Calculated properties

Formula & Symmetry & Method & Adsorption energy of Cl by RPBE [eV] \\
\hline
La$_{3}$Co$_{4}$Si$_{4}$ (110) & I-43m, No. 217 & RPBE & -2.41 \\